Simulation summary

According to r2SCAN+rVV10, UZrS$_4$ [C2/m] has an exfoliation energy of 15.7 meV Å⁻², an exfoliation energy E$_{exf}$ of 68 meV per atom, an interlayer binding energy for an energetically more favourable stacking of 16.4 meV Å⁻² and a Fermi-level DOS of the isolated layer of 0.32 per eV per atom. At the r2SCAN+D4 level, Hf2Te13 [C2/m] shows an exfoliation energy of 14.3 meV Å⁻². According to r2SCAN+rVV10, NiIn2Se4 [P-3m1] has an exfoliation energy of 16.4 meV Å⁻² and an exfoliation energy excluding the vdW contribution of 3.11 meV Å⁻². At the r2SCAN+rVV10 level, Zr$_2$VTe$_6$ [C2/m] shows an exfoliation energy of 21.8 meV Å⁻², an exfoliation energy E$_{exf}$ of 96 meV per atom, an interlayer binding energy for an energetically more favourable stacking of 22.1 meV Å⁻², a Fermi-level DOS of the isolated layer of 0.21 per eV per atom and a work function of the layer of 5.30 eV. At the r2SCAN+rVV10 level, TaNi$_2$Se$_3$ [P2$_1$/m] shows an exfoliation energy of 22.8 meV Å⁻² and an exfoliation energy excluding the vdW contribution of 4.92 meV Å⁻². At the r2SCAN+rVV10 level, SrIrGe [P4/nmm] shows an exfoliation energy of 53.3 meV Å⁻², an exfoliation energy E$_{exf}$ of 154 meV per atom, a Fermi-level DOS of the isolated layer of 0.80 per eV per atom, a work function of the layer of 2.75 eV and a net magnetisation M of the isolated layer of 0.48 μB per formula unit.